DFT results

Within DFT-HSE06, a random alloy of Ba0.5Sr1.5ZnWO6 in Fm-3m (remark: The cell didn't keep the structure that is given, since the atoms of one kind of site moved 0.25 Å together, so its values are those of a distorted form) is found to have a gaps to the conduction edge at other points (Γ) of 4.82 eV and a gaps to the conduction edge at other points (L) of 4.95 eV. A random solid solution of Bi2S0.312Se2.688 in Pnma was studied in DFT-HSE06, where its gaps to the conduction edge at other points (near k = (0, 0.14, 0)) equals 1.65 eV, its gaps to the conduction edge at other points (near k = (0.31, 0.31, 0)) equals 1.69 eV and its gaps to the conduction edge at other points (near k = (0, 0.26, 0)) equals 1.77 eV.